DFT results

Q: What does r²SCAN give for ThIn [Pbcm]?
A: The total magnetic moment is 0.00 μB per formula unit.

Task: estimate the r²SCAN+rVV10 result for TlCu2TcCl8 [P-1, No. 2].
Answer: net magnetic moment 0.00 μB per formula unit

Task: estimate the LDA result for CaGdIrPt [Amm2] (remark: another spin order may be lower).
Answer: magnetic moment 6.99 μB per formula unit

Task: estimate the r²SCAN result for FePd4Ni7 [P2/m, No. 10] (remark: another spin order may be lower).
Answer: total spin moment per formula unit 9.98 μB